Computed values

| Formula | Symmetry | Theory | Unit cell volume (16 atoms) [Å³] |
|---|---|---|---|
| Ru4ScTi3 | Im-3m | PET-OMAD-S (machine-learned potential) | 231.4 |